Within r2SCAN+rVV10 with HSE06 band edges, Fm-3m NaI(100) on Fm-3m SnF3(100) is found to have a valence offset (film less substrate) of 1.89 eV and a conduction offset (film less substrate) of 2.39 eV.